{"formula": "HfZrW2Mo2", "sg": "Imm2", "xc": "DFT-PBEsol", "unit cell volume (12 atoms) [Å³]": 214.2}